trigonal NSc6Zr2 (space group P-3m1) was studied in r2SCAN meta-GGA, where its bulk modulus equals 76 GPa.
Within DFT (PBEsol), tetragonal CaPt2Zn4 (space group P42/mnm) is found to have a bulk modulus of 106 GPa.
tetragonal AuNb4Ta4 (space group I4/mmm) was studied in r2SCAN meta-GGA, where its bulk modulus equals 196 GPa.
rhombohedral C5Ta2Zr3 (space group R-3m) was studied in r2SCAN meta-GGA, where its bulk modulus equals 273 GPa.
rhombohedral Ga6Si5 (space group R-3c) was studied in DFT (PBEsol), where its bulk modulus equals 78 GPa.
MgV2O4 (space group I41/a) was studied in r²SCAN+U, where its bulk modulus equals 176 GPa.
monoclinic AlCu4Pt2 (space group C2/m) was studied in EAM (force field) (remark: doubtful: it relaxed to a cell whose proportions differ from the given one's by over 8%), where its bulk modulus equals 130 GPa.
CrFeNi8 (space group P4/m) (1 + 1 superlattice) was studied in SevenNet-l3i5 (machine-learned potential), where its bulk modulus equals 198 GPa.